First-principles data

crystal  space group  system  theory  remark  result
Tl2PaTe3  C2/m  -  r²SCAN+rVV10  -  Tl 6s orbital occupancy per atom 1.9; occupied Tl 6s band center relative to the valence band maximum -5.04 eV; Tl 6p orbital occupancy per atom 1.1; Pa 6d orbital occupancy per atom 2.5; Pa 5f orbital occupancy per atom 1.8; occupied Pa 5f band center relative to the valence band maximum -0.63 eV
Rb2Mg(SO4)2·6H2O  P21/c  -  r²SCAN  -  elastic constant C11 38.2 GPa; elastic constant C12 20.1 GPa; elastic constant C13 22.6 GPa; elastic constant C22 45.2 GPa; elastic constant C23 14.6 GPa; elastic constant C33 42.4 GPa
SrAg2Bi2  P4/nmm  -  DFT-LDA  -  average DOS within approximately ±0.2 eV of the Fermi level 0.277 states/eV per atom
Ti2TaGaH  P4/mmm  -  r²SCAN  -  E_form -0.35 eV per atom
ordered Cd0.25Zn0.75Se0.75Te0.25  Cm  -  optB86b-vdW  doubtful: the gap is so narrow that the bands may be inverted  conduction-band effective mass 0.06 m_e
VMo2N3  R32  -  GGA-PBEsol  -  V/N 9.4 Å³/atom
CeZn2  Imma  -  r²SCAN  -  optical dielectric constant (real part, 633 nm) -7.3; imaginary part of the relative permittivity at 633 nm 20
KYbGeSe4  P21  -  r²SCAN+rVV10  -  Fermi-level DOS projected onto Yb 5d orbitals (per eV per Yb atom) 0.046; Fermi-level DOS projected onto Yb 4f orbitals (per eV per Yb atom) 1.68; Fermi-level DOS projected onto Ge 4s orbitals (per eV per Ge atom) 0.004; Fermi-level DOS projected onto Ge 4p orbitals (per eV per Ge atom) 0.011; Fermi-level DOS projected onto Se 4p orbitals (per eV per Se atom) 0.27
Cr2(CN2)3  R-3c  -  r²SCAN shifted to the HSE06 gap  -  calculated absorption threshold measured from the band-gap energy 0.07 eV; direct-transition absorption onset at α = 10 × 10⁴ cm⁻¹ 3.07 eV; direct contribution to the absorption coefficient at 589 nm 0.00 per μm; maximum theoretical PV efficiency for a 0.5-micrometer-thick absorber (direct absorption only) 3.8 %
skutterudite iridium triantimonide  -  (310) facet  r²SCAN+rVV10  may be polar  surface energy per unit area 1.33 J/m2
Y2Ta2GeSi  P4mm  -  PET-OMat-S (machine-learned potential)  -  wavenumber of the lowest-lying optical phonon at the Brillouin zone centre (negative if imaginary) 108.7 cm⁻¹
PdAu4Zn5  P4/mmm  -  r²SCAN  -  Fermi-level DOS projected onto Pd 4d orbitals (per eV per Pd atom) 0.21; Fermi-level DOS projected onto Au 5d orbitals (per eV per Au atom) 0.061; Fermi-level DOS projected onto Zn 3d orbitals (per eV per Zn atom) 0.006